Computed values

Formula & Symmetry & Case & Functional & Remark & Result \\
\hline
CeHf3O8 & P1 & Al on Hf's site, site 1a at 0.48 0.51 0.95 & r²SCAN with HSE06 band edges & - & zero phonon line (electron capture at charge 0) 2.71 eV; relaxation energy (electron capture at charge 0) 0.91 eV; mean phonon energy (electron capture at charge 0) 48 meV; lower bound on the Huang Rhys factor (electron capture at charge 0) 18.9; classical barrier to nonradiative capture (electron capture at charge 0) 0.90 eV; emission peak if radiative (electron capture at charge 0) 1.81 eV \\
Rh2AuIn4 & R-3m & - & r²SCAN & - & absorption of a small sphere in water (400 to 700 nm) 20 μm²/μm³; absorption of a small sphere in water (700 to 1350 nm) 5.4 μm²/μm³ \\
GaPd$_5$Mg & P4/mmm & - & r²SCAN & - & unscreened plasma energy of free electrons 5.06 eV; least unscreened plasma energy over polarisations 4.80 eV; plasmonic quality −ε1/ε2 at 633 nm 0.25; sunlight absorbed by an opaque piece 39 %; daylight through a 10 nm film 26 %; width of hyperbolic range 0.00 eV \\
Sr2SmCu2TaO8 & P4/mmm & - & r²SCAN & - & formation energy -2.6 eV/atom \\
GaLaN & Cmcm & - & r²SCAN & - & bulk modulus 101 GPa \\
Au$_3$LaF$_{12}$ & R$\bar{3}$c & - & r²SCAN & - & formation energy -2.0 eV/atom \\
CrB-type YGe & Cmcm & Ge 3d core level, reference: germanium, in space group 227 & r²SCAN & - & binding energy from the Fermi level 28.63 eV; binding energy shift -0.73 eV; initial state part of the shift -0.41 eV; screening part of the shift -0.31 eV \\
Ti$_3$AlC$_2$ (0001) on a Li$_3$Sb (110) substrate, fit 2 & - & - & r²SCAN+rVV10 & this method failed a lab check: work of separation & work of separation 2.24 J/m² \\
ZnSc$_2$Hf$_3$ & P4/mmm & - & LDA & - & formation energy 0.0 eV/atom \\
SnCu$_2$Zr$_2$ & Cmmm & - & r²SCAN & - & permittivity at 633 nm (ε1) 1.2; permittivity at 633 nm (ε2) 22 \\
GaCaSbO$_5$ & C2/c & free carriers (electrons) & r²SCAN+SOC & - & Seebeck coefficient at 600 K (doping 1e+18 per cm³) -452 μV/K; Seebeck coefficient at 600 K (doping 1e+19 per cm³) -259 μV/K; Seebeck coefficient at 600 K (doping 1e+20 per cm³) -97 μV/K \\
C$_6$H$_3$ClN$_2$O$_4$ & P2$_1$/c & - & r²SCAN+rVV10 & - & electrons per atom (filled shells, N 2p) 1.9; band centre from the valence band top (filled shells, N 2p) -7.69 eV; electrons per atom (filled shells, Cl 3p) 5.0; band centre from the valence band top (filled shells, Cl 3p) -2.51 eV \\
rhombohedral praseodymium aluminate & - & - & r²SCAN & - & shear modulus 125 GPa; Young's modulus 311 GPa; Poisson ratio 0.25; density 6.67 g/cm³; hydrostatic bulk modulus 206 GPa; universal anisotropy index 0.53 \\
HgCu$_2$SiSeS$_3$ & Cm & - & Boltzmann equation in r²SCAN & - & share of the lattice thermal conductivity that is tunnelling between modes in r2SCAN at 300 K 8.40 %; ratio of the best direction's lattice thermal conductivity to the worst's at 300 K by the Boltzmann equation in r2SCAN 1.94; lattice thermal conductivity in its worst direction at 300 K by the Boltzmann equation in r2SCAN 0.82 W/(m K); mean width of the phonons, as a share of their frequency, in r2SCAN at 300 K 4.2 %; mean lattice thermal conductivity at 300 K by the Boltzmann equation in r2SCAN 1.33 W/(m K) \\
IrY$_2$Si & P2$_1$/m & - & r²SCAN & - & bulk modulus 97 GPa \\
CdC$_6$O$_4$Cl$_2$·3H$_2$O & C2/c & free carriers (electrons) & r²SCAN+SOC & The undoped crystal's own electrons and holes change the coefficient by 10 μV/K or more up to 10¹⁸ per cm³ at 900 K, and the second set's often at heavier doping and lower temperature too. Those values hang on the gap, and on giving electrons and holes the same relaxation time. r2SCAN usually makes a gap too narrow. HSE06 gives these bands a gap of 2.11 eV; The electrons are so heavy that they may hop rather than move in bands, which the calculation assumes & Seebeck coefficient at 300 K (doping 1e+18 per cm³) -679 μV/K; Seebeck coefficient at 300 K (doping 1e+19 per cm³) -481 μV/K; Seebeck coefficient at 300 K (doping 1e+20 per cm³) -283 μV/K \\